Calculated properties

formula, space group, system, theory, "magnetic ions' share of the states at the poorer edge of the gap by DMFT, taken as 0 if there is no gap or a wide band sets it [%]"
B2 TiCo, -, "double counting: fixed, bands: pbesol, kelvin: 600", PBEsol+DMFT at 600 K with a fixed double counting, 0.00
Al5 Co2 Cu6 Se12, "P-4m2, tetragonal", "double counting: fixed, bands: pbesol, kelvin: 600", PBEsol+DMFT at 600 K with a fixed double counting, 0.00